* triclinic Mg₂V₂O₇: DFT-r2SCAN r2SCAN band gap before spin-orbit correction 3.12 eV
* Y₂WO₄(TeO₃)₂ (C2/c): DFT-r2SCAN r2SCAN band gap before spin-orbit correction 3.63 eV
* BaP₂ (C2/m): DFT-r2SCAN r2SCAN band gap before spin-orbit correction 0.16 eV
* C₉H₈ClN₉O₆ (P1̄): DFT-r2SCAN r2SCAN band gap before spin-orbit correction 1.74 eV
* Hf₂ON₂ (P1): DFT-r2SCAN r2SCAN band gap before spin-orbit correction 2.40 eV
* RbPd₂O₃ (R3̄m): DFT-r2SCAN r2SCAN band gap before spin-orbit correction 0.70 eV
* Sr2ZrO4 (Pbam): DFT-r2SCAN r2SCAN band gap before spin-orbit correction 4.07 eV
* K₂Pt(CN)₄I₂ (P2₁/c): DFT-r2SCAN r2SCAN band gap before spin-orbit correction 1.56 eV
* NSe₂ (P1): DFT-r2SCAN r2SCAN band gap before spin-orbit correction 1.17 eV
* C₆H₉IS₃ (P1̄): DFT-r2SCAN r2SCAN band gap before spin-orbit correction 2.99 eV
* ZnGeTeO₆ (P312): DFT-r2SCAN r2SCAN band gap before spin-orbit correction 2.70 eV
* NaLiBr₂ (I4̄2d): DFT-r2SCAN r2SCAN band gap before spin-orbit correction 5.09 eV